r²SCAN run on La2NiCu3Sn4 in P-4m2 finished: Fermi-level DOS projected onto La 5d orbitals (per eV per La atom) = 0.63, Fermi-level DOS projected onto La 4f orbitals (per eV per La atom) = 0.10, Fermi-level DOS projected onto Ni 3d orbitals (per eV per Ni atom) = 0.78, Fermi-level DOS projected onto Cu 3d orbitals (per eV per Cu atom) = 0.11, Fermi-level DOS projected onto Sn 5s orbitals (per eV per Sn atom) = 0.061, Fermi-level DOS projected onto Sn 5p orbitals (per eV per Sn atom) = 0.37
r2SCAN+rVV10 run on Zr₅Te₆ in P-3m1 finished: Fermi-level DOS projected onto Zr 4d orbitals (per eV per Zr atom) = 0.85, Fermi-level DOS projected onto Te 5s orbitals (per eV per Te atom) = 0.009, Fermi-level DOS projected onto Te 5p orbitals (per eV per Te atom) = 0.11
r²SCAN run on trigonal BaSi₂ finished: Fermi-level DOS projected onto Ba 5d orbitals (per eV per Ba atom) = 0.32, Fermi-level DOS projected onto Si 3p orbitals (per eV per Si atom) = 0.18
r²SCAN run on Nb₂WPd in Cmmm finished: Fermi-level DOS projected onto Nb 4d orbitals (per eV per Nb atom) = 0.59, Fermi-level DOS projected onto W 5d orbitals (per eV per W atom) = 0.30, Fermi-level DOS projected onto Pd 4d orbitals (per eV per Pd atom) = 0.27
r²SCAN run on YPtSi₃ in P2/m finished: Fermi-level DOS projected onto Y 4d orbitals (per eV per Y atom) = 0.36, Fermi-level DOS projected onto Pt 5d orbitals (per eV per Pt atom) = 0.11, Fermi-level DOS projected onto Si 3p orbitals (per eV per Si atom) = 0.14
r²SCAN run on Pd₆Pt₂Bi in C2/m finished: Fermi-level DOS projected onto Pd 4d orbitals (per eV per Pd atom) = 0.88, Fermi-level DOS projected onto Pt 5d orbitals (per eV per Pt atom) = 1.27, Fermi-level DOS projected onto Bi 6s orbitals (per eV per Bi atom) = 0.12, Fermi-level DOS projected onto Bi 6p orbitals (per eV per Bi atom) = 0.24
r²SCAN run on AmS₂ in P2₁/c finished: Fermi-level DOS projected onto Am 6d orbitals (per eV per Am atom) = 0.10, Fermi-level DOS projected onto Am 5f orbitals (per eV per Am atom) = 1.87, Fermi-level DOS projected onto S 3p orbitals (per eV per S atom) = 0.31
r²SCAN run on SrCaCu in C2/m finished: Fermi-level DOS projected onto Sr 4d orbitals (per eV per Sr atom) = 0.76, Fermi-level DOS projected onto Ca 3d orbitals (per eV per Ca atom) = 0.56, Fermi-level DOS projected onto Cu 3d orbitals (per eV per Cu atom) = 0.048
r²SCAN run on LaIrAl₄ in Cmcm finished: Fermi-level DOS projected onto La 5d orbitals (per eV per La atom) = 0.47, Fermi-level DOS projected onto La 4f orbitals (per eV per La atom) = 0.085, Fermi-level DOS projected onto Ir 5d orbitals (per eV per Ir atom) = 0.26, Fermi-level DOS projected onto Al 3p orbitals (per eV per Al atom) = 0.22
r²SCAN run on Sr₂Mn₂CuAs₂O₂ in I-4m2 finished: Fermi-level DOS projected onto Sr 4d orbitals (per eV per Sr atom) = 0.052, Fermi-level DOS projected onto Mn 3d orbitals (per eV per Mn atom) = 0.17, Fermi-level DOS projected onto Cu 3d orbitals (per eV per Cu atom) = 0.099, Fermi-level DOS projected onto As 4s orbitals (per eV per As atom) = 0.006, Fermi-level DOS projected onto As 4p orbitals (per eV per As atom) = 0.25, Fermi-level DOS projected onto O 2p orbitals (per eV per O atom) = 0.065
r²SCAN run on Ca₂Pt₃Ge₅ in Cmc2₁ finished: Fermi-level DOS projected onto Ca 3d orbitals (per eV per Ca atom) = 0.20, Fermi-level DOS projected onto Pt 5d orbitals (per eV per Pt atom) = 0.18, Fermi-level DOS projected onto Ge 4s orbitals (per eV per Ge atom) = 0.052, Fermi-level DOS projected onto Ge 4p orbitals (per eV per Ge atom) = 0.27
r²SCAN run on V3GaC in Cmcm finished: Fermi-level DOS projected onto V 3d orbitals (per eV per V atom) = 0.82, Fermi-level DOS projected onto Ga 4s orbitals (per eV per Ga atom) = 0.011, Fermi-level DOS projected onto Ga 4p orbitals (per eV per Ga atom) = 0.10, Fermi-level DOS projected onto C 2p orbitals (per eV per C atom) = 0.042
r²SCAN run on ordered Ba₀.₅Ca₀.₅Au in Amm2 finished: Fermi-level DOS projected onto Ba 5d orbitals (per eV per Ba atom) = 0.93, Fermi-level DOS projected onto Ca 3d orbitals (per eV per Ca atom) = 0.52, Fermi-level DOS projected onto Au 5d orbitals (per eV per Au atom) = 0.039
r²SCAN run on Sc₂HfRu₃Ge₃ in Amm2 finished: Fermi-level DOS projected onto Sc 3d orbitals (per eV per Sc atom) = 0.34, Fermi-level DOS projected onto Hf 5d orbitals (per eV per Hf atom) = 0.42, Fermi-level DOS projected onto Ru 4d orbitals (per eV per Ru atom) = 0.51, Fermi-level DOS projected onto Ge 4s orbitals (per eV per Ge atom) = 0.017, Fermi-level DOS projected onto Ge 4p orbitals (per eV per Ge atom) = 0.15
r²SCAN run on Th₃Ni₄Si₄ in Immm finished: Fermi-level DOS projected onto Th 6d orbitals (per eV per Th atom) = 0.69, Fermi-level DOS projected onto Th 5f orbitals (per eV per Th atom) = 0.17, Fermi-level DOS projected onto Ni 3d orbitals (per eV per Ni atom) = 0.55, Fermi-level DOS projected onto Si 3p orbitals (per eV per Si atom) = 0.31
r2SCAN+U run on KAmW₄O₁₂ in P4/mmm finished: Fermi-level DOS projected onto Am 6d orbitals (per eV per Am atom) = 0.024, Fermi-level DOS projected onto Am 5f orbitals (per eV per Am atom) = 0.78, Fermi-level DOS projected onto W 5d orbitals (per eV per W atom) = 0.46, Fermi-level DOS projected onto O 2p orbitals (per eV per O atom) = 0.045
r²SCAN run on CaIn₅O₈ in F-43m finished: Fermi-level DOS projected onto Ca 3d orbitals (per eV per Ca atom) = 0.012, Fermi-level DOS projected onto In 5s orbitals (per eV per In atom) = 0.096, Fermi-level DOS projected onto In 5p orbitals (per eV per In atom) = 0.044, Fermi-level DOS projected onto O 2p orbitals (per eV per O atom) = 0.050
r²SCAN run on SmAgAs₂ in Pnma finished: Fermi-level DOS projected onto Sm 5d orbitals (per eV per Sm atom) = 0.088, Fermi-level DOS projected onto Ag 4d orbitals (per eV per Ag atom) = 0.032, Fermi-level DOS projected onto As 4s orbitals (per eV per As atom) = 0.012, Fermi-level DOS projected onto As 4p orbitals (per eV per As atom) = 0.15
r²SCAN run on La₂Zn₂In in P4/mbm finished: Fermi-level DOS projected onto La 5d orbitals (per eV per La atom) = 1.21, Fermi-level DOS projected onto La 4f orbitals (per eV per La atom) = 0.11, Fermi-level DOS projected onto Zn 3d orbitals (per eV per Zn atom) = 0.014, Fermi-level DOS projected onto In 5s orbitals (per eV per In atom) = 0.033, Fermi-level DOS projected onto In 5p orbitals (per eV per In atom) = 0.60
r²SCAN run on Fe₃Ni₂Rh₃ in Immm finished: Fermi-level DOS projected onto Fe 3d orbitals (per eV per Fe atom) = 0.33, Fermi-level DOS projected onto Ni 3d orbitals (per eV per Ni atom) = 0.49, Fermi-level DOS projected onto Rh 4d orbitals (per eV per Rh atom) = 0.20
r²SCAN run on MgHf₃Co₈ in P3m1 finished: Fermi-level DOS projected onto Hf 5d orbitals (per eV per Hf atom) = 0.65, Fermi-level DOS projected onto Co 3d orbitals (per eV per Co atom) = 1.12
r²SCAN run on ScMgZn3 in Cmcm finished: Fermi-level DOS projected onto Sc 3d orbitals (per eV per Sc atom) = 1.18, Fermi-level DOS projected onto Zn 3d orbitals (per eV per Zn atom) = 0.011
r2SCAN+rVV10 run on Ba₄AsP₂ in I-42d finished: Fermi-level DOS projected onto Ba 5d orbitals (per eV per Ba atom) = 0.29, Fermi-level DOS projected onto As 4s orbitals (per eV per As atom) = 0.008, Fermi-level DOS projected onto As 4p orbitals (per eV per As atom) = 1.98, Fermi-level DOS projected onto P 3p orbitals (per eV per P atom) = 1.77
r²SCAN run on ScRuIrGa in Pmmm finished: Fermi-level DOS projected onto Sc 3d orbitals (per eV per Sc atom) = 0.21, Fermi-level DOS projected onto Ru 4d orbitals (per eV per Ru atom) = 0.52, Fermi-level DOS projected onto Ir 5d orbitals (per eV per Ir atom) = 0.39, Fermi-level DOS projected onto Ga 4s orbitals (per eV per Ga atom) = 0.020, Fermi-level DOS projected onto Ga 4p orbitals (per eV per Ga atom) = 0.18
r2SCAN+rVV10 run on Sr₄Ag₃Bi₈ in P-4m2 finished: Fermi-level DOS projected onto Sr 4d orbitals (per eV per Sr atom) = 0.41, Fermi-level DOS projected onto Ag 4d orbitals (per eV per Ag atom) = 0.097, Fermi-level DOS projected onto Bi 6s orbitals (per eV per Bi atom) = 0.021, Fermi-level DOS projected onto Bi 6p orbitals (per eV per Bi atom) = 0.77
r²SCAN run on TbPdGa in Pnma finished: Fermi-level DOS projected onto Tb 5d orbitals (per eV per Tb atom) = 0.62, Fermi-level DOS projected onto Pd 4d orbitals (per eV per Pd atom) = 0.18, Fermi-level DOS projected onto Ga 4s orbitals (per eV per Ga atom) = 0.042, Fermi-level DOS projected onto Ga 4p orbitals (per eV per Ga atom) = 0.66
r²SCAN run on Y₄PtS₃ in Cmmm finished: Fermi-level DOS projected onto Y 4d orbitals (per eV per Y atom) = 0.67, Fermi-level DOS projected onto Pt 5d orbitals (per eV per Pt atom) = 0.10, Fermi-level DOS projected onto S 3p orbitals (per eV per S atom) = 0.068
r²SCAN run on La₃CoAg in C2/m finished: Fermi-level DOS projected onto La 5d orbitals (per eV per La atom) = 0.77, Fermi-level DOS projected onto La 4f orbitals (per eV per La atom) = 0.085, Fermi-level DOS projected onto Co 3d orbitals (per eV per Co atom) = 0.31, Fermi-level DOS projected onto Ag 4d orbitals (per eV per Ag atom) = 0.043
r²SCAN run on MgPdCuAg in F-43m finished: Fermi-level DOS projected onto Pd 4d orbitals (per eV per Pd atom) = 0.19, Fermi-level DOS projected onto Cu 3d orbitals (per eV per Cu atom) = 0.091, Fermi-level DOS projected onto Ag 4d orbitals (per eV per Ag atom) = 0.043
r²SCAN run on Hf₃Mn₂In₃ in P-62m finished: Fermi-level DOS projected onto Hf 5d orbitals (per eV per Hf atom) = 0.64, Fermi-level DOS projected onto Mn 3d orbitals (per eV per Mn atom) = 0.70, Fermi-level DOS projected onto In 5s orbitals (per eV per In atom) = 0.024, Fermi-level DOS projected onto In 5p orbitals (per eV per In atom) = 0.17
r²SCAN run on Gd2CuZnAs2O2 in P-4m2 finished: Fermi-level DOS projected onto Gd 5d orbitals (per eV per Gd atom) = 0.044, Fermi-level DOS projected onto Gd 4f orbitals (per eV per Gd atom) = 0.010, Fermi-level DOS projected onto Cu 3d orbitals (per eV per Cu atom) = 0.23, Fermi-level DOS projected onto Zn 3d orbitals (per eV per Zn atom) = 0.018, Fermi-level DOS projected onto As 4s orbitals (per eV per As atom) = 0.009, Fermi-level DOS projected onto As 4p orbitals (per eV per As atom) = 0.45
r²SCAN run on SrCa₂Ga₃ in Cmmm finished: Fermi-level DOS projected onto Sr 4d orbitals (per eV per Sr atom) = 0.38, Fermi-level DOS projected onto Ca 3d orbitals (per eV per Ca atom) = 0.30, Fermi-level DOS projected onto Ga 4s orbitals (per eV per Ga atom) = 0.040, Fermi-level DOS projected onto Ga 4p orbitals (per eV per Ga atom) = 0.54